Hf25Zr6FeC32 [Pm-3m], double counting: fixed, bands: r2scan, kelvin: 600 / r2SCAN+DMFT at 600 K with a fixed double counting / percentage of magnetic-ion-derived states at the poorer edge of the DMFT gap Eg, reported as 0 if Eg is zero or set by a wide band 0.00 %
monoclinic Ag8GaRh7S16 [C2/m] / r2SCANh / computed bandgap 1.8 eV
rhombohedral USb [R-3m] / r2SCAN+rVV10 / bulk modulus K 63 GPa; vs experiment: USb (Fm-3m): bulk modulus = 73 GPa
WPt2Ni, film with its surfaces parallel to the (100) planes, about 10 Å thick ({110} on the underlying tetragonal axes), with Pd for the outermost Ni / PBEsol / electron work function 5.4 eV